SevenNet-0 (machine-learned potential) run on FeLiSTe (space group P3m1, no. 156) finished: mean atomic volume = 21.1 Å³/atom
DFT-r2SCAN run on Y2BP7O22 (space group R3c, no. 161) finished: mean atomic volume = 14.2 Å³/atom
DFT-r2SCAN run on YRh2Al2 (space group P4/nmm) finished: mean atomic volume = 17.7 Å³/atom
PET-OMAD-S (machine-learned potential) run on ordered Ti0.5Zr0.5N (space group P-6m2, no. 187) finished: E_form = -1.85 eV per atom